r2SCAN+rVV10 predicts that Cs3LaPm2S6 (space group C2/m, #12) has a conduction-band effective mass at 2° from the normal to the (001) plane of 0.60 mₑ and an electron effective mass perpendicular to that direction of 0.50 mₑ.
PBEsol predicts that RbMg4PAs2 (space group P4/mmm, #123) has a Debye temperature from elastic wave velocities of 270.2 K.
r2SCAN predicts that Rb3Na2ReO6 (space group C2/m, #12) has a ΔE_hull of 37 meV per atom, a cohesion energy of 4.21 eV/atom, a ρ_calc of 4.59 g/cm³ and a formation enthalpy with spin-orbit coupling of -1.788 eV/atom.
r2SCAN gives NiIrGa (space group P3m1, #156) a DOS(EF) (with SOC) of 0.55 per eV per atom.
HSE06 predicts that Na2MgGeO4 (space group Pc, #7) has a calculated minimum direct band gap of 5.26 eV.
r2SCAN+rVV10 predicts that KLaS2(10-14) covered by Hf(0001), fit 4 (remark: this method failed a lab check: work of separation) has a separation work of 1.25 J m-2.
HSE06 gives Ca2ZnO2Br2 (space group I4/mmm, #139) a calculated electronic band gap of 3.43 eV.
r2SCAN on a learned potential's paths predicts that Mg interstitial migration in Mg5In2 (space group Ibam, #72) (path: the easiest) has a migration energy of 0.12 eV.
r2SCAN+rVV10 predicts that Ba2SnS4 (space group Pna2_1, #33) has a shear modulus of 15.3 GPa, a Young's modulus of elasticity of 40.3 GPa, a Poisson's ratio (μ) of 0.31, a ρ_calc of 4.17 g/cm³, a bulk modulus B of 35.7 GPa and a universal anisotropy of 0.32. When it is measured, the density is 4.18 g/cm³ (orthorhombic, X-ray diffraction).
r2SCAN+rVV10 gives Sr4Bi3 (space group I-43d, #220) a magnitude of the Bi quadrupole coupling constant of 114 MHz and a maximum bismuth nuclear quadrupole resonance (NQR) frequency of 19.0 MHz.
LDA predicts that the point defect Ta_{Ge} in cadmium germanium phosphide chalcopyrite (1/8 substitution) has a calculated HOMO-LUMO gap of 0.000 eV.
r2SCAN gives SrY2Si6 (space group P6/mmm) a real relative permittivity (n² − k²) at 633 nm of -17 and an imaginary part of the dielectric function at 633 nm of 16.
r2SCAN gives WFe5Si4 (space group P4/mmm, #123) an E_form of -0.18 eV/atom.
r2SCAN predicts that HfZr5Ti2 (space group Immm) has a Hf-5d N(EF) per eV per Hf atom of 1.20, a Zr-4d N(EF) per eV per Zr atom of 0.82 and a Ti-3d N(EF) per eV per Ti atom of 1.09.
r2SCAN+rVV10 with HSE06 band edges gives the point defect Sc_{Y} in YScSe3 (space group C2/m, #12) (defect formation energy minimized over growth conditions) a formation energy E_f of the defect with charge 0 for a Fermi level at the top of the valence band of -0.02 eV.
r2SCAN+rVV10 with HSE06 band edges predicts that Pm-3m VTc(111) on Pnma BiF3(100) (remark: this method failed a lab check: a barrier's change between two metals on one substrate) has an electron barrier height of 3.06 eV and a hole barrier height of 2.70 eV.
r2SCAN gives ordered InAs0.75P0.25 (space group P-43m, #215) a P rms vibrational amplitude per axis at 0 K of 5.0 pm, a P rms vibrational amplitude per axis at 300 K of 9.8 pm, an As rms vibrational amplitude per axis at 0 K of 4.2 pm, an As rms vibrational amplitude per axis at 300 K of 10.0 pm, an In rms vibrational amplitude per axis at 0 K of 4.1 pm and an In rms vibrational amplitude per axis at 300 K of 10.8 pm.
r2SCAN+rVV10 predicts that La3GaO (space group Pm-3m) has an elastic modulus c11 of 145 GPa, an elastic modulus c12 of 40.3 GPa and an elastic modulus c44 of 34.0 GPa.
r2SCAN gives HfMn3 (space group P3m1, #156) a Hf-5d N(EF) per eV per Hf atom of 0.62 and a Mn-3d N(EF) per eV per Mn atom of 0.44.
r2SCAN with HSE06 band edges gives the point defect Ta_{Zr} in ferroelectric orthorhombic zirconia (defect formation energy minimized over growth conditions) a formation energy E_f of the defect with charge +1 for a Fermi level at the top of the valence band of -3.59 eV and a formation energy E_f of the defect with charge -1 for a Fermi level at the top of the valence band of 5.94 eV.
PBEsol gives Hg5Zn2Te7 (space group R-3m, #166) a volume of 25.9 Å³ per atom.
r2SCAN gives CaPt4Ga2Al (space group R-3m, #166) an intraband plasma frequency of 5.69 eV, an rms band velocity at the Fermi level of 7.72 ×10⁵ m/s, a ρ0λ product of 12.7 ×10⁻¹⁶ Ω m², a lowest free-carrier plasma energy of 4.40 eV, a plasma frequency along the direction where it is highest of 6.24 eV and a resistivity × MFP along the best axis of 10.8 ×10⁻¹⁶ Ω m².
rVV10 predicts that TiZrS2Se2 (space group P-3m1) (at 6 GPa) has a minimum optical phonon frequency ω_min at the Γ point (imaginary modes negative) of 48.69 cm^-1.
r2SCAN predicts that Cu3TaSe3S (space group R3m, #160) (at a temperature of 300 K) has a phonon frequency below which 50% of the heat is carried for a grain size of 100 nm of 45 cm^-1 and a phonon frequency below which 90% of the heat is carried for a grain size of 100 nm of 73 cm^-1.
PBEsol predicts that a (110)-oriented surface of ordered Sr1.5Ca0.5Zn (space group P4mm, #99) (slab thickness = 5.4 Å) has a density of states within about 0.2 eV of the Fermi energy of 1.131 states/eV per atom.
HSE06 predicts that Y on Hf's site in amorphous HfAl2O5 (mean over sites) (remark: this method failed its lab check; a learned potential made the glass) has a (0/−) thermodynamic transition level above the valence band edge of 0.97 eV and a (0/−) thermodynamic transition level below the conduction band edge of 4.77 eV.
r2SCAN+rVV10 with HSE06 band edges predicts that a La2O2S(0001)/Ca4As2O(101) junction has a valence band offset of the film with respect to the substrate of -2.10 eV and a conduction band offset of the film with respect to the substrate of 0.12 eV.
HSE06 predicts that CuCrZrS4 (space group P2/m, #10) has a calculated minimum direct band gap of 0.90 eV.
r2SCAN predicts that Ag2MoTe4O12 (space group C2/c, #15) has a B/G ratio of 2.68, a compressional wave velocity of 3.19 km/s, a transverse wave speed cT of 1.59 km/s, a Debye velocity of 1.79 km/s, a TD of 216 K and a minimum lattice thermal conductivity of 0.59 W/mK.
r2SCAN gives amorphous B67Si23La10 oxide (remark: a learned potential made the glass) a static relative permittivity εr of 5.465.
r2SCAN predicts that Sc4PtAg2In (space group R-3m) has an electron occupation of the 3d subshell per scandium atom of 1.8, a band center ε_3d − EF of occupied Sc states of -2.04 eV, an electron occupation of the 5d subshell per platinum atom of 9.0, a band center ε_5d − EF of occupied Pt states of -3.81 eV, an electron occupation of the 4d subshell per silver atom of 9.7 and a band center ε_4d − EF of occupied Ag states of -5.42 eV.
r2SCAN gives NaTlCeF6 (space group P-31c, #163) a ΔE_hull of 66 meV per atom, a cohesion energy of 4.66 eV/atom, a ρ_calc of 4.47 g/cm³ and a formation enthalpy with spin-orbit coupling of -3.265 eV/atom.